{"formula": "Pt3Hg2Pb intermetallic", "sg": "P6/mmm, no. 191", "xc": "r²SCAN", "volume of the unit cell (Z = 1) [Å³]": 128.2}
{"formula": "VW2 intermetallic", "sg": "I4/mmm, no. 139", "xc": "GGA-PBEsol", "volume of the unit cell (Z = 2) [Å³]": 88.18, "volume per atom [Å³]": 14.70}